Simulation summary

According to r²SCAN+rVV10, BiMgBa₂As (Cmc2₁) (temp. 600 K) has a median phonon group velocity (heat-carrying modes, minimum-κ direction) of 1.2 km s⁻¹ and a median τ of heat-carrying phonons along the direction of lowest κ of 13 ps.

At the r²SCAN+rVV10 level, Mn₂TeS₆ (C2/m) (temp. 300 K) shows a κ-weighted median phonon group velocity for transport along the most conductive direction of 2.6 km s⁻¹ and a median τph (heat carriers, highest-κ direction) of 11 ps.

According to r²SCAN+rVV10, GeAsP (P2₁) (temp. 600 K) has a κ-weighted median phonon group velocity for transport along the most conductive direction of 2.1 km s⁻¹ and a median τph (heat carriers, highest-κ direction) of 27 ps.

According to r²SCAN+rVV10, PtTe (R-3m) (at 600 K) has a κ-weighted median phonon group velocity for transport along the most conductive direction of 1.3 km s⁻¹ and a median τph (heat carriers, highest-κ direction) of 20 ps.

At the r²SCAN level, Al₂ZnSiO₆ (C2/c) (temp. 600 K) shows a median phonon group velocity (heat-carrying modes, minimum-κ direction) of 2.0 km s⁻¹ and a median τ of heat-carrying phonons along the direction of lowest κ of 4.9 ps.

At the r²SCAN level, kurgantaite (SrCaB₅O₉Cl·H₂O) (temp. 300 K) shows a median group velocity of heat-carrying phonons of 2.3 km s⁻¹.

According to r²SCAN, Sr3P3N7 (P2/c) (at 300 K) has a median phonon group velocity (heat-carrying modes, minimum-κ direction) of 2.3 km s⁻¹ and a median τ of heat-carrying phonons along the direction of lowest κ of 15 ps.

According to r²SCAN, Ti₃PbO₇ (P2₁/m) (temp. 300 K) has a median phonon group velocity (heat-carrying modes, minimum-κ direction) of 1.6 km s⁻¹ and a median τ of heat-carrying phonons along the direction of lowest κ of 11 ps.

At the r²SCAN level, ZnB₂O₄ (C2/c) (temp. 600 K) shows a κ-weighted median phonon group velocity for transport along the most conductive direction of 3.5 km s⁻¹ and a median τph (heat carriers, highest-κ direction) of 0.75 ps.

At the r²SCAN+rVV10 level, InCuSe₂ (I4̄2m) (temp. 300 K) shows a median phonon group velocity (heat-carrying modes, minimum-κ direction) of 1.0 km s⁻¹ and a median τ of heat-carrying phonons along the direction of lowest κ of 30 ps.

At the r²SCAN level, Ti₂S (Pnnm) (temp. 600 K) shows a κ-weighted median phonon group velocity for transport along the most conductive direction of 2.7 km s⁻¹ and a median τph (heat carriers, highest-κ direction) of 4.1 ps.

At the r²SCAN+U level, NiBi₂O₆ (Pnnm) (temp. 600 K) shows a median phonon group velocity (heat-carrying modes, minimum-κ direction) of 1.8 km s⁻¹ and a median τ of heat-carrying phonons along the direction of lowest κ of 14 ps.

According to r²SCAN, Sm4N2S3 (C2/m) (at 600 K) has a median phonon group velocity (heat-carrying modes, minimum-κ direction) of 1.7 km s⁻¹ and a median τ of heat-carrying phonons along the direction of lowest κ of 10 ps.

According to r²SCAN+U, Co₄BaSb₂O₁₂ (I4/m) (temp. 300 K) has a κ-weighted median phonon group velocity for transport along the most conductive direction of 2.4 km s⁻¹ and a median τph (heat carriers, highest-κ direction) of 12 ps.

According to r²SCAN, GaInS₂ (I4/mcm) (temp. 300 K) has a median phonon group velocity (heat-carrying modes, minimum-κ direction) of 1.5 km s⁻¹ and a median τ of heat-carrying phonons along the direction of lowest κ of 9.9 ps.

At the r²SCAN+U level, Mg7NiSi4O16 (P-1) (at 300 K) shows a κ-weighted median phonon group velocity for transport along the most conductive direction of 3.5 km s⁻¹ and a median τph (heat carriers, highest-κ direction) of 6.7 ps.